| Crystal | Symmetry | Method | Result |
|---|---|---|---|
| Sr2PtAlO6 | #166 | r²SCAN | site moments (Pt) 0.28 μB |
| Sr3Zn2Al7 | #166 | r²SCAN | electrons per atom (filled shells, Zn 3d) 9.9; band centre from the Fermi level (filled shells, Zn 3d) -7.86 eV; electrons per atom (filled shells, Al 3p) 2.6; band centre from the Fermi level (filled shells, Al 3p) -2.85 eV |
| AuGa on Ge(110) | - | r²SCAN | interface energy 0.64 J/m² |
| AgAl3(BO3)4 | #155 | HSE06 | calculated least direct gap 0.32 eV |